Computed values

HSE06 predicts that AgCNSe [Pnnm] has a volume of the unit cell of 386.5 Å³ and a number of formula units Z of 4.
r²SCAN gives Y12Ni2Zn5 [Immm] a unit-cell volume of 969.4 Å³ and a number of formula units Z of 2.
r²SCAN predicts that YInS3 [P21/m] has a conventional cell volume (Z = 2) of 278.3 Å³ and a volume per atom of 27.83 Å³.
GGA-PBEsol predicts that Hf4TiMo [Amm2] has a unit cell volume (12 atoms) of 235.8 Å³ and a volume per atom of 19.65 Å³.
HSE06 predicts that Ba2Al2O5 [P4/mmm] has a conventional cell volume of 119.0 Å³ and a number of atoms in the cell of 9.
r²SCAN predicts that SrAu2Zn [Pnma] has a unit cell volume (Z = 4) of 349.0 Å³.
GGA-PBEsol gives SrAgNiP2 [I-4m2] a cell volume V (10 atoms) of 169.2 Å³ and a volume per atom of 16.92 Å³.
PET-OMat-S (machine-learned potential) predicts that Ga2GeN [P63/mmc] has a unit cell volume (Z = 2) of 117.7 Å³.
PET-OMAD-S (machine-learned potential) predicts that LaYLu2O6 [Pm] has a cell volume V of 138.5 Å³ and a number of formula units Z of 1.
HISS gives nickel tungsten oxide [P2/c] (remark: not the ground state) a conventional cell volume (Z = 2) of 126.9 Å³ and a volume per atom of 10.58 Å³.
MACE-MPA-0 (machine-learned potential) gives Fe2Al3 [I4/mmm] a conventional cell volume of 121.9 Å³, a number of formula units Z of 2 and a volume per atom of 12.19 Å³.
r²SCAN gives Li6PbSi [R-3m] a unit cell volume (hexagonal axes, Z = 3) of 394.3 Å³ and a volume per atom of 16.43 Å³.